* ScNiIn in P-62m, no. 189: DFT (r2SCAN) logarithmic average phonon frequency ω_log in r2SCAN 13.7 meV, clean-limit London penetration depth (r2SCAN) 67 nm, r2SCAN superconducting coherence length in the clean limit 91 nm, superconducting gap variation over the Fermi surface (r2SCAN) 45 %, λ⟨ω²⟩ (r2SCAN) 197 meV²